compound	space group	functional	mean atomic volume [Å3/atom]
MnFeIn2	P4/mmm, tetragonal	r2SCAN meta-GGA	17.4
MnNb2S4	P-3m1, trigonal	r2SCAN+rVV10	17.3
Ca3Mg4Sn4	Immm	r2SCAN meta-GGA	26.4
LiNaAg2I4	I-42m	optB88-vdW	37.4